## Ga2AuCuO4 (P-6m2, no. 187)
HSE06 hybrid DFT results
theoretical minimum direct energy gap: 2.90 eV
theoretical band gap including spin-orbit coupling: 1.38 eV
theoretical Eg^dir (with SOC): 2.61 eV

## Nb2Ge3 (C2/m, no. 12)
PET-OMat-S (machine-learned potential) results
lowest ω_opt(Γ) (< 0 if imaginary): 88.61 cm^-1

## Bi4RuI2 (I4/m, no. 87)
r2SCAN + SOC results
remark: The undoped crystal's own electrons and holes change the coefficient by 10 μV/K or more up to 10¹⁹ per cm³ at 600 K and up to 10²⁰ at 900 K, and the second set's often at heavier doping and lower temperature too. Those values, of which some even have their sign reversed, hang on the gap, and on giving electrons and holes the same relaxation time. r2SCAN usually makes a gap too narrow. HSE06 gives these bands a gap of 0.83 eV
ratio of a-axis electrical conductivity to relaxation time at 600 K without doping: 0.033 ×10¹⁸ per Ω m s
ratio of a-axis electrical conductivity to relaxation time at 900 K without doping: 0.38 ×10¹⁸ per Ω m s
conductivity-to-relaxation-time ratio (undoped, c direction, 600 K): 0.039 ×10¹⁸ per Ω m s
conductivity-to-relaxation-time ratio (undoped, c direction, 900 K): 0.42 ×10¹⁸ per Ω m s

## amorphous 53GeO2·26ZrO2·16TiO2·5PbO
r2SCAN+rVV10 results
remark: a learned potential made the glass
density: 4.509 g cm⁻³
Young's modulus: 73.087 GPa
average cation coordination: 5.000
average bond distance: 1.961 Å
energy of formation: -2.461 eV/atom